Computed values

Pd2Ge in P6_3/mmc, #194 | DFT (PBE) | unit cell volume (Z = 2) 92.02 Å³
AuCu3 in P63/mmc | HSE06 hybrid DFT | cell volume V (8 atoms) 107.6 Å³ | volume per atom 13.44 Å³
Ba2YInSe5 in Cmc21 | r2SCAN meta-GGA | conventional cell volume 1095 Å³ | number of atoms in the cell 36
Rb2Ag2ThO4 in C2/m, #12 | DFT (PBEsol) | conventional cell volume (18 atoms) 344.2 Å³
V2NiPd5 in I4/mmm | r²SCAN+rVV10 (remark: doubtful) | unit cell volume 222.4 Å³ | number of atoms in the cell 16
ZnNi2Ga in Fm-3m, #225 | DFT (PBEsol) | volume of the conventional unit cell (16 atoms) 186.5 Å³ | volume per atom 11.66 Å³
YV2Ga4 in I4/mmm, #139 | r2SCAN meta-GGA | unit-cell volume (14 atoms) 232.1 Å³ | volume per atom 16.58 Å³
Fe2PdMn6 in C2/m, #12 | PET-OMat-S (machine-learned potential) (remark: not the ground state) | unit cell volume (18 atoms) 213.6 Å³
Si3C2Sn in I-4m2, #119 | DFT (PBE) | conventional cell volume (12 atoms) 186.8 Å³
PbPoF6 in R-3, #148 | r²SCAN+rVV10 | unit-cell volume (hexagonal axes) 434.4 Å³ | number of formula units Z 3 | volume per atom 18.10 Å³
Ni2MoWSi8 in C222, #21 | MACE-MPA-0 (machine-learned potential) (remark: doubtful: it relaxed to a cell whose proportions differ from the given one's by over 8%) | unit-cell volume 315.7 Å³ | number of formula units Z 2
ThRu in Pm-3m | DFT-LDA | cell volume 42.08 Å³ | number of atoms in the cell 2
TiMo5 in P2/m | HSE06 hybrid DFT | volume of the unit cell 92.22 Å³ | number of formula units Z 1
CuZnI3Br in P1 | HSE06+D3(BJ) | volume of the conventional unit cell (Z = 1) 183.2 Å³
Ru4GeB in P4mm, #99 | DFT (PBEsol) | volume of the unit cell (6 atoms) 77.65 Å³
Ba3SnN in P63/mmc | r²SCAN+rVV10 | unit cell volume (Z = 2) 336.6 Å³ | volume per atom 33.66 Å³